DFT-r2SCAN run on W6Mo (R-3) finished: elastic constant (C15) = 12.4 GPa
r2SCAN+U run on V8O15 (P-1) finished: elastic constant (C44) = 87.5 GPa, elastic constant (C55) = 108 GPa, elastic constant (C66) = 115 GPa, elastic constant (C14) = -14.3 GPa, elastic constant (C15) = 18.0 GPa, elastic constant (C16) = 24.6 GPa
r2SCAN+rVV10 run on AgUBr6 (P-31m) finished: elastic constant (C11) = 20.8 GPa, elastic constant (C12) = 6.0 GPa, elastic constant (C13) = 3.9 GPa, elastic constant (C33) = 43.7 GPa, elastic constant (C44) = 2.3 GPa, elastic constant (C15) = 1.6 GPa
r2SCAN+rVV10 run on RbBeP (Pnma) finished: elastic constant (C44) = 18.0 GPa, elastic constant (C55) = 18.0 GPa, elastic constant (C66) = 8.0 GPa
r2SCAN+rVV10 run on Sn5GeSe6 (C2/m) finished: elastic constant (C11) = 99.0 GPa, elastic constant (C12) = 26.0 GPa, elastic constant (C13) = 41.9 GPa, elastic constant (C22) = 98.0 GPa, elastic constant (C23) = 42.7 GPa, elastic constant (C33) = 83.0 GPa
DFT-r2SCAN run on Y2Sc2Si2N (I4/mmm) finished: elastic constant (C11) = 214 GPa, elastic constant (C12) = 54.9 GPa, elastic constant (C13) = 49.5 GPa, elastic constant (C33) = 178 GPa, elastic constant (C44) = 52.5 GPa, elastic constant (C66) = 92.1 GPa
DFT-r2SCAN run on NiMn2Te4 (Fd-3m) finished: elastic constant (C11) = 76.4 GPa, elastic constant (C12) = 39.8 GPa, elastic constant (C44) = 23.1 GPa
DFT-r2SCAN run on La4CoSi (P-1) finished: elastic constant (C24) = 5.4 GPa, elastic constant (C25) = -0.4 GPa, elastic constant (C26) = 1.5 GPa, elastic constant (C34) = 2.9 GPa, elastic constant (C35) = -1.0 GPa, elastic constant (C36) = 3.4 GPa
DFT-r2SCAN run on SrZnInGa2 (Imm2) finished: elastic constant (C44) = 37.5 GPa, elastic constant (C55) = 37.1 GPa, elastic constant (C66) = 36.0 GPa
DFT-r2SCAN run on Y5Cu2Sb (I4/mcm) finished: elastic constant (C11) = 96.0 GPa, elastic constant (C12) = 46.2 GPa, elastic constant (C13) = 50.4 GPa, elastic constant (C33) = 89.6 GPa, elastic constant (C44) = 38.0 GPa, elastic constant (C66) = 13.0 GPa
DFT-r2SCAN run on La4Fe3Al16 (P4/mmm) finished: elastic constant (C11) = 153 GPa, elastic constant (C12) = 42.7 GPa, elastic constant (C13) = 32.4 GPa, elastic constant (C33) = 164 GPa, elastic constant (C44) = 56.7 GPa, elastic constant (C66) = 70.1 GPa
DFT-r2SCAN run on AlCrS3 (Pnma) finished: elastic constant (C44) = 22.8 GPa, elastic constant (C55) = 34.8 GPa, elastic constant (C66) = 23.0 GPa
DFT-r2SCAN run on LaRhPdSn2 (P2_1/m) finished: elastic constant (C46) = -12.0 GPa
r2SCAN+rVV10 run on CaYAgTe3 (Pnma) finished: elastic constant (C44) = 22.8 GPa, elastic constant (C55) = 9.6 GPa, elastic constant (C66) = 25.9 GPa
DFT-r2SCAN run on Fe4Ir2GaSi (P-4m2) finished: elastic constant (C11) = 338 GPa, elastic constant (C12) = 88.9 GPa, elastic constant (C13) = 200 GPa, elastic constant (C33) = 231 GPa, elastic constant (C44) = 128 GPa, elastic constant (C66) = 19.3 GPa
DFT-r2SCAN run on NbCo4Ru (F-43m) finished: elastic constant (C11) = 352 GPa, elastic constant (C12) = 170 GPa, elastic constant (C44) = 104 GPa